[r²SCAN] BiCa2GdO6 (R3, No. 146): unit cell volume (hexagonal axes, 30 atoms) = 435.6 Å³
[r²SCAN] Au8InZn2 (C2/m, No. 12): unit cell volume (Z = 2) = 380.3 Å³
[r2SCAN+U] CuO7Se2V (P2_1/c, No. 14): unit cell volume = 599.3 Å³, number of atoms in the cell = 44
[r²SCAN] Gd2MgPb2 (P4/mbm, No. 127): unit cell volume (10 atoms) = 281.8 Å³